Q: What does DFT-r2SCAN give for HfTiFe2 [P4/mmm]?
A: The interband imaginary permittivity ε″ at 3 eV is 31 and the interband imaginary permittivity ε″ at 5 eV is 12.

Task: estimate the DFT-r2SCAN result for Hf<sub>3</sub>InB [Pm-3m].
Answer: interband imaginary permittivity ε″ at 3 eV 34 and interband imaginary permittivity ε″ at 5 eV 7.2

Q: What does DFT-r2SCAN give for Mg3Ga8Al3 [Immm]?
A: The interband imaginary permittivity ε″ at 3 eV is 15 and the interband imaginary permittivity ε″ at 5 eV is 2.6.

Task: estimate the DFT-r2SCAN result for Sc<sub>4</sub>Rh<sub>2</sub>Zn [R-3m].
Answer: interband imaginary permittivity ε″ at 3 eV 11 and interband imaginary permittivity ε″ at 5 eV 10

Q: What does DFT-r2SCAN give for Pd2Pt5Cu [I4/mmm]?
A: The interband imaginary permittivity ε″ at 3 eV is 11 and the interband imaginary permittivity ε″ at 5 eV is 4.4.

Q: What does r2SCAN+rVV10 give for PdSiTe4 [C2/m]?
A: The interband imaginary permittivity ε″ at 0.5 eV is 16, the interband imaginary permittivity ε″ at 0.75 eV is 21, the interband imaginary permittivity ε″ at 1 eV is 33, the interband imaginary permittivity ε″ at 1.25 eV is 37, the interband imaginary permittivity ε″ at 1.5 eV is 27 and the interband imaginary permittivity ε″ at 2 eV is 25.

Task: estimate the DFT-r2SCAN result for Al<sub>3</sub>Si [Pm-3m].
Answer: interband imaginary permittivity ε″ at 0.5 eV 99, interband imaginary permittivity ε″ at 0.75 eV 105, interband imaginary permittivity ε″ at 1 eV 48, interband imaginary permittivity ε″ at 1.25 eV 34, interband imaginary permittivity ε″ at 1.5 eV 34 and interband imaginary permittivity ε″ at 2 eV 35

Q: What does DFT-r2SCAN give for YNiAl<sub>5</sub> [P4/mmm]?
A: The interband imaginary permittivity ε″ at 3 eV is 20 and the interband imaginary permittivity ε″ at 5 eV is 9.0.

Q: What does DFT-r2SCAN give for Mg<sub>4</sub>Ag<sub>3</sub>Au [R-3m]?
A: The interband imaginary permittivity ε″ at 0.5 eV is 39, the interband imaginary permittivity ε″ at 0.75 eV is 18, the interband imaginary permittivity ε″ at 1 eV is 20, the interband imaginary permittivity ε″ at 1.25 eV is 13, the interband imaginary permittivity ε″ at 1.5 eV is 15 and the interband imaginary permittivity ε″ at 2 eV is 21.

Q: What does DFT-r2SCAN give for LaYSc2 [Cmmm]?
A: The interband imaginary permittivity ε″ at 0.5 eV is 86, the interband imaginary permittivity ε″ at 0.75 eV is 56, the interband imaginary permittivity ε″ at 1 eV is 38, the interband imaginary permittivity ε″ at 1.25 eV is 32, the interband imaginary permittivity ε″ at 1.5 eV is 27 and the interband imaginary permittivity ε″ at 2 eV is 18.

Q: What does DFT-r2SCAN give for Au<sub>2</sub>InGa<sub>2</sub> [P6<sub>3</sub>/mmc]?
A: The interband imaginary permittivity ε″ at 0.5 eV is 78, the interband imaginary permittivity ε″ at 0.75 eV is 45, the interband imaginary permittivity ε″ at 1 eV is 29, the interband imaginary permittivity ε″ at 1.25 eV is 28, the interband imaginary permittivity ε″ at 1.5 eV is 24 and the interband imaginary permittivity ε″ at 2 eV is 34.

Q: What does DFT-r2SCAN give for CaLa<sub>3</sub>Ru [Pm-3m]?
A: The interband imaginary permittivity ε″ at 3 eV is 13 and the interband imaginary permittivity ε″ at 5 eV is 3.9.

Q: What does DFT-r2SCAN give for BaAl<sub>2</sub> [C2/m]?
A: The interband imaginary permittivity ε″ at 3 eV is 15 and the interband imaginary permittivity ε″ at 5 eV is 4.2.

Q: What does DFT-r2SCAN give for MgCu<sub>5</sub>Al<sub>2</sub> [I4<sub>1</sub>/amd]?
A: The interband imaginary permittivity ε″ at 0.5 eV is 32, the interband imaginary permittivity ε″ at 0.75 eV is 9.2, the interband imaginary permittivity ε″ at 1 eV is 4.4, the interband imaginary permittivity ε″ at 1.25 eV is 3.1, the interband imaginary permittivity ε″ at 1.5 eV is 3.0 and the interband imaginary permittivity ε″ at 2 eV is 11.

Task: estimate the DFT-r2SCAN result for Cu6AuZn [P-6m2].
Answer: interband imaginary permittivity ε″ at 0.5 eV 68, interband imaginary permittivity ε″ at 0.75 eV 19, interband imaginary permittivity ε″ at 1 eV 11, interband imaginary permittivity ε″ at 1.25 eV 12, interband imaginary permittivity ε″ at 1.5 eV 20 and interband imaginary permittivity ε″ at 2 eV 11

Q: What does DFT-r2SCAN give for Cu<sub>2</sub>SnO<sub>3</sub> [Imm2]?
A: The interband imaginary permittivity ε″ at 0.5 eV is 12, the interband imaginary permittivity ε″ at 0.75 eV is 7.4, the interband imaginary permittivity ε″ at 1 eV is 9.3, the interband imaginary permittivity ε″ at 1.25 eV is 9.1, the interband imaginary permittivity ε″ at 1.5 eV is 6.6 and the interband imaginary permittivity ε″ at 2 eV is 4.4.